DFT results

We ran r²SCAN on the SiZr3 (001) surface [P42/n] (Zr-terminated, with Zr and ZrSi beneath) and found that its surface energy per unit area is 2.0 J/m^2.

When FrGdPo2 [R-3m] is calculated with r2SCAN+rVV10, the magnitude of the Gd spin magnetic moment with spin-orbit coupling is 7.02 Bohr magnetons.

When Sr3Ga3Ge2TaO14 [P321] is calculated with r²SCAN, the mean atomic volume is 14 Å³ per atom.

We ran HSE06 on Al3AuCa3Si2 [P-62m] (remark: doubtful: it includes the strain energy of another functional's geometry) and found that its ΔH_f is -0.6 eV/atom.

When double perovskite Gd2IrMgO6 is calculated with HSE06, the calculated band gap is 1.4 eV.

When IrLaYZn [F-43m] is calculated with r²SCAN, the interband contribution to ε_2 at 0.5 eV is 55, the interband contribution to ε_2 at 0.75 eV is 57, the interband contribution to ε_2 at 1 eV is 38, the interband contribution to ε_2 at 1.25 eV is 22, the interband contribution to ε_2 at 1.5 eV is 12 and the interband contribution to ε_2 at 2 eV is 9.7.

When NaInHfGeTe6 [C2] (no spin) is calculated with r2SCAN+rVV10, the mean atomic volume is 33 Å³ per atom.

We ran HSE06 on a neutral O vacancy (site 3 of 5) in ScAgH4Cr2O10 [P-1] (36-atom cell) and found that its calculated energy gap between occupied and unoccupied states is 2.208 eV and its net spin magnetisation per cell is 2 Bohr magnetons.

When Al2P2Rb2S9 [Pmn21] is calculated with r2SCAN+rVV10, the Al-site V_zz is -1.68 ×10²¹ V/m², the Al quadrupolar asymmetry parameter η_Q is 0.87, the magnitude of C_Q(Al) is 5.95 MHz and the highest nuclear quadrupole resonance frequency of aluminum is 1.61 MHz.

When AgBa6N [R-3] is calculated with r²SCAN, the mean atomic volume is 47 Å³ per atom.

When CdEuGeS4 [Ama2] is calculated with vdW-DF2 (remark: in its own antiferromagnetic order), the magnetization M is 0.0 μB per atom.

We ran r²SCAN on Ca3Sb4Y2 [P41] and found that its calculated band gap is 0.6 eV.